a learned potential, quasi-harmonic to first order, at constant pressure, on a structure that the potential relaxed and DFT didn't gives Li₃ScTe₃ (R3̄, no. 148) a heat capacity at constant pressure at 300 K by a learned potential of 163.8 J/(mol K).

PET-MAD, quasi-harmonic to first order, at constant pressure (on a structure that the potential relaxed and DFT didn't) gives PaOsSb (F4̄3m, no. 216) a heat capacity at constant pressure at 300 K by a learned potential of 74.4 J/(mol K).

PET-OMat, quasi-harmonic to first order, at constant pressure (on a structure that the potential relaxed and DFT didn't) gives CrAsO4 (Cmmm) a heat capacity at constant pressure at 300 K by a learned potential of 108.0 J/(mol K). In experiments on CrAsO4 (phase not stated), the heat capacity is 119.1 J/(mol K) (298.15 K).

a learned potential, quasi-harmonic to first order, at constant pressure, on a structure that the potential relaxed and DFT didn't gives MgRuSi (P4/nmm, no. 129) a heat capacity at constant pressure at 300 K by a learned potential of 67.2 J/(mol K).

a learned potential, quasi-harmonic to first order, at constant pressure, on a structure that the potential relaxed and DFT didn't gives Zr₅BBi₃ (P6₃/mcm, no. 193) a heat capacity at constant pressure at 300 K by a learned potential of 211.5 J/(mol K).

a learned potential, quasi-harmonic to first order, at constant pressure, on a structure that the potential relaxed and DFT didn't gives perovskite KMgF₃ a heat capacity at constant pressure at 300 K by a learned potential of 109.0 J/(mol K).

a learned potential, quasi-harmonic to first order, at constant pressure, on a structure that the potential relaxed and DFT didn't gives Mo₃Tl₂As₃ (P6̄m2, no. 187) a heat capacity at constant pressure at 300 K by a learned potential of 194.4 J/(mol K).

PET-OMAD, quasi-harmonic to first order, at constant pressure (on a structure that the potential relaxed and DFT didn't) predicts that half-Heusler ZrPtSn has a heat capacity at constant pressure at 300 K by a learned potential of 72.6 J/(mol K).

a learned potential, quasi-harmonic to first order, at constant pressure, on a structure that the potential relaxed and DFT didn't gives MnZnB₄ (Pbam, no. 55) a heat capacity at constant pressure at 300 K by a learned potential of 100.8 J/(mol K).

PET-OMAD, quasi-harmonic to first order, at constant pressure (on a structure that the potential relaxed and DFT didn't) gives NaPb₃ (Pm3̄m, no. 221) a heat capacity at constant pressure at 300 K by a learned potential of 104.8 J/(mol K).

a learned potential, quasi-harmonic to first order, at constant pressure, on a structure that the potential relaxed and DFT didn't predicts that Y₃Zn₆Ga₅ (Immm, no. 71) has a heat capacity at constant pressure at 300 K by a learned potential of 344 J/(mol K).

a learned potential, quasi-harmonic to first order, at constant pressure, on a structure that the potential relaxed and DFT didn't gives Ba₂Pb (Pnma, no. 62) a heat capacity at constant pressure at 300 K by a learned potential of 75.0 J/(mol K).

a learned potential, quasi-harmonic to first order, at constant pressure, on a structure that the potential relaxed and DFT didn't predicts that NiBi₂Se (R3̄m, no. 166) has a heat capacity at constant pressure at 300 K by a learned potential of 99.2 J/(mol K).

PET-MAD, quasi-harmonic to first order, at constant pressure (on a structure that the potential relaxed and DFT didn't) predicts that NaNbTe2 (P63/mmc) has a heat capacity at constant pressure at 300 K by a learned potential of 96.8 J/(mol K).

PET-OMat, quasi-harmonic to first order, at constant pressure, on a structure that the potential relaxed and DFT didn't gives ErGeNbO₆ (P312, no. 149) a heat capacity at constant pressure at 300 K by a learned potential of 174.6 J/(mol K).

a learned potential, quasi-harmonic to first order, at constant pressure, on a structure that the potential relaxed and DFT didn't predicts that Cs₂Mo₃Sb₃ (P6̄m2, no. 187) has a heat capacity at constant pressure at 300 K by a learned potential of 196.0 J/(mol K).

PET-OMat, quasi-harmonic to first order, at constant pressure (on a structure that the potential relaxed and DFT didn't) predicts that DyTaN₂ (P6₃/mmc, no. 194) has a heat capacity at constant pressure at 300 K by a learned potential of 78.8 J/(mol K).

a learned potential, quasi-harmonic to first order, at constant pressure, on a structure that the potential relaxed and DFT didn't gives ZrGe (Cmcm, no. 63) a heat capacity at constant pressure at 300 K by a learned potential of 47.2 J/(mol K).

a learned potential, quasi-harmonic to first order, at constant pressure, on a structure that the potential relaxed and DFT didn't predicts that Sc2NbSn2B4 (P-6m2) has a heat capacity at constant pressure at 300 K by a learned potential of 170.1 J/(mol K).

a learned potential, quasi-harmonic to first order, at constant pressure, on a structure that the potential relaxed and DFT didn't gives Dy₃Hg₃Sn₂ (Cmcm, no. 63) a heat capacity at constant pressure at 300 K by a learned potential of 201.6 J/(mol K).

a learned potential, quasi-harmonic to first order, at constant pressure, on a structure that the potential relaxed and DFT didn't predicts that LaO₂H (P2₁3, no. 198) has a heat capacity at constant pressure at 300 K by a learned potential of 68.4 J/(mol K).

a learned potential, quasi-harmonic to first order, at constant pressure, on a structure that the potential relaxed and DFT didn't predicts that Zn3V2O8 (P4332) has a heat capacity at constant pressure at 300 K by a learned potential of 247 J/(mol K).

a learned potential, quasi-harmonic to first order, at constant pressure, on a structure that the potential relaxed and DFT didn't predicts that LaNiAsN (P4/nmm, no. 129) has a heat capacity at constant pressure at 300 K by a learned potential of 90.0 J/(mol K).

a learned potential, quasi-harmonic to first order, at constant pressure, on a structure that the potential relaxed and DFT didn't gives Sc₂CF₂ (R3̄m, no. 166) a heat capacity at constant pressure at 300 K by a learned potential of 100.0 J/(mol K).